Calculated properties

Q: What does r2SCAN+rVV10 give for Fr2AuCl4 (No. 123)?
A: The average spin moment per Au atom including induced moments is 1 Bohr magnetons.

Q: What does r2SCAN give for Mn (manganese) (No. 229)?
A: The average spin moment per Mn atom including induced moments is 3.84 Bohr magnetons.

Q: What does r2SCAN+U+rVV10 give for TlBiVCl6 (No. 163)?
A: The average spin moment per V atom including induced moments is 3 Bohr magnetons.

Task: estimate the r2SCAN result for HfFeGe (No. 62).
Answer: average spin moment per Fe atom including induced moments 2.06 Bohr magnetons

Q: What does r2SCAN give for Tl2MnTe2 (Ibam)?
A: The average spin moment per Mn atom including induced moments is 4.84 Bohr magnetons.

Task: estimate the r2SCAN result for Hf2V3Cr (No. 166).
Answer: average spin moment per V atom including induced moments 1.24 Bohr magnetons and average spin moment per Cr atom including induced moments 1.72 Bohr magnetons

Task: estimate the r2SCAN result for YCo4Si2 (No. 136).
Answer: average spin moment per Co atom including induced moments 1.39 Bohr magnetons

Q: What does r2SCAN give for Ba3CrSb2O9 (No. 164)?
A: The average spin moment per Cr atom including induced moments is 3.53 Bohr magnetons.

Task: estimate the r2SCAN result for Ba2SrFe2O6 (No. 139).
Answer: average spin moment per Fe atom including induced moments 4.71 Bohr magnetons

Task: estimate the r2SCAN+U result for BaCrP2O7 (No. 2).
Answer: average spin moment per Cr atom including induced moments 4 Bohr magnetons